[r²SCAN+U+rVV10] triclinic FeSb2F8 in P-1, no. 2: gap slope with pressure = -7.3 meV/GPa, calculated gap slope with log volume = 0.23 eV, calculated least direct gap slope with log volume = 0.28 eV, log moment slope with log volume = 0.01, hydrostatic bulk modulus = 31.0 GPa
[r²SCAN shifted to the HSE06 gap] KSrYWO6 in F-43m: onset of direct absorption at 10 per μm = 4.66 eV, direct absorption at 589 nm = 0.00 per μm, efficiency of an ideal solar cell 0.5 μm thick by direct absorption = 0.0 %
[DFT-r2SCAN] rhombohedral Cu2AgSn4 in R-3m, no. 166: bulk modulus = 74 GPa
[r²SCAN+rVV10] cubic SrS(100) deposited on rhombohedral NaInSe2(01-12), coincidence cell 2: work of separation = 0.225 J/m², shortest distance across = 3.19 Å, interface dipole = -0.359 eV
[r²SCAN+rVV10] hexagonal Cs2Mo3As3 in P-6m2, no. 187, (11-20) surface, terminated by 2 As over Cs: surface energy = 0.57 J/m2
[DFT-r2SCAN] tetragonal Tl2ZnPdF6 in P4/mmm, no. 123: mean Bader charge (Tl) = 0.89 e, mean Bader charge (Zn) = 1.51 e, mean Bader charge (Pd) = 1.29 e, mean Bader charge (F) = -0.77 e
[r²SCAN+SOC] orthorhombic Sc5As4Se in Immm, no. 71, (010) surface, t_film = 5.4 Å: work function = 3.61 eV
[r²SCAN+rVV10] P-3m1 BaMg2Bi2(10-11) on C2/m Sb2AsS2(20-1): work of separation = 0.54 J/m², shortest distance across = 2.65 Å
[DFT-r2SCAN] orthorhombic Cu3Ge in Imm2, no. 44: colour CIELAB (L*) = 87, colour CIELAB (a*) = -2, colour CIELAB (b*) = 5, colour CIELAB (C*) = 5
[N12] tetragonal Hf2ZrCo3 in P4/mmm, no. 123 (remark: doubtful: it includes the strain energy of another functional's geometry): energy of formation = -0.40 eV/atom
[DFT-r2SCAN] tetragonal WRu4Al3 in I4/mmm, no. 139: permittivity at 633 nm (ε1) = 19, permittivity at 633 nm (ε2) = 22
[DFT-r2SCAN] Ca2CuIn3 in Cm: plasma frequency = 3.96 eV, rms Fermi velocity = 5.97 ×10⁵ m/s, resistivity times mean free path = 20.6 ×10⁻¹⁶ Ω m², lowest plasma frequency = 3.44 eV, highest plasma frequency = 4.48 eV, resistivity times mean free path along best axis = 16.8 ×10⁻¹⁶ Ω m²
[DFT-HSE06] trigonal Ni2In2Sb in P-3m1, no. 164, using the Au2In2Sb cell parameters: lowest optical phonon at the zone centre (negative if imaginary) = 15.83 cm⁻¹
[DFT-r2SCAN] tetragonal Ba2Pd4ZnSb3 in P-4m2, no. 115: volume = 23.6 Å³/atom
[r²SCAN+rVV10 shifted to the HSE06 gap] orthorhombic BiOF in Pnma, no. 62: refractive index at 589 nm (along a) = 2.20, refractive index at 589 nm (along b) = 2.28, refractive index at 589 nm (along c) = 2.18; vs experiment: BiOF (zavaritskite, P4/nmm): refractive index = 2.213 (at 589 nm, in the basal plane), refractive index = 2.213 (at 589 nm)
[DFT-r2SCAN] tetragonal SrCuO2, T = 300 K: cubic forces at classical thermal displacements percent of harmonic = 20, four phonon percent of heat carrying phonons scattering = 7, tunnelling percent of conductivity = 2